DFT results

crystal & space group & method & result \\
\hline
Sc6GaAl2 & P42/mnm & r2SCAN & volume of the conventional unit cell (18 atoms) 382.1 Å³; volume per atom 21.23 Å³ \\
C5Si7 & Cm & GFN1-xTB (tight binding) & unit-cell volume (Z = 2) 313.5 Å³ \\
Cu2ZnGeS4 & Ama2 & HSE06 & cell volume V 604.1 Å³; number of atoms in the cell 32 \\
NbNi$_4$Co & F$\bar{4}$3m & PET-OMat-S (machine-learned potential) & cell volume 287.7 Å³; number of atoms in the cell 24 \\
CaMgAu$_2$In$_2$ & P$\bar{3}$m1 & r2SCAN & cell volume V (Z = 1) 134.2 Å³ \\
BaCaAg$_2$As$_2$ & P$\bar{3}$m1 & PET-OMAD-S (machine-learned potential) & conventional cell volume 143.8 Å³; number of formula units Z 1 \\
MnCoPt4Ni8 & P-1 & MACE-MPA-0 (machine-learned potential) & unit cell volume (Z = 1) 177.5 Å³ \\
iron diantimonide (FeSb$_2$) & Pnnm & PBEsol & unit cell volume 115.8 Å³; number of formula units Z 2; volume per atom 19.29 Å³ \\